Computed values

| formula | symmetry | functional | result |
|---|---|---|---|
| L21 AlCu2Zr | - | DFT (PBEsol) | unit-cell volume (16 atoms) 234.7 Å³; volume per atom 14.67 Å³ |
| ZnMoO2F4 | Pmn21 | r2SCAN+rVV10 | unit-cell volume 213.4 Å³; number of formula units Z 2; volume per atom 13.34 Å³ |
| hexagonal WSnBaO6 | No. 182 | r2SCAN meta-GGA | unit-cell volume 283.1 Å³; number of formula units Z 2 |
| BaSi2 | Cmmm | DFT (PBE) | unit-cell volume 152.6 Å³; number of atoms in the cell 6 |
| triclinic ScGd5TeO12 | No. 1 | HISS | unit-cell volume (Z = 1) 259.5 Å³ |
| hexagonal Hf4AlN3 | No. 194 | r2SCAN meta-GGA | unit-cell volume 217.8 Å³; number of atoms in the cell 16 |
| trigonal SnW2TaS8 | No. 156 | r2SCAN+D3(BJ) | unit-cell volume 232.2 Å³; number of formula units Z 1 |
| orthorhombic VNbTaHfO8 | No. 35 | PET-OMat-S (machine-learned potential) | unit-cell volume (24 atoms) 293.2 Å³; volume per atom 12.22 Å³ |
| tetragonal RhLaBa2 | No. 129 | r2SCAN+rVV10 | unit-cell volume (8 atoms) 338.2 Å³ |
| chalcopyrite BeSiAs2 | I-42d | r2SCAN meta-GGA | unit-cell volume (16 atoms) 302.9 Å³ |
| PbFCl-type barium chlorofluoride | - | r2SCAN, at 300 K with vibrations | unit-cell volume 143.5 Å³; number of atoms in the cell 6 |
| hexagonal CuNiMo | No. 187 | EAM (force field) | unit-cell volume (Z = 1) 40.60 Å³ |
| orthorhombic MnGeF8 | No. 44 | r2SCAN+U | unit-cell volume 224.8 Å³; number of atoms in the cell 20; volume per atom 11.24 Å³ |
| KLaS2 | R-3m | PET-OMat-S (machine-learned potential) | unit-cell volume (hexagonal axes, 12 atoms) 353.4 Å³ |
| orthorhombic Mg4SSe2Te | No. 25 | DFT-LDA | unit-cell volume 208.6 Å³; number of formula units Z 1 |
| C15 HfNi2 | Fd-3m | r2SCAN meta-GGA | unit-cell volume (24 atoms) 322.4 Å³ |